{"compound": "orthorhombic rubidium sulfide", "space_group": "Pnma", "method": "HSE06+D3", "total magnetic moment per formula unit [μB]": 0.00}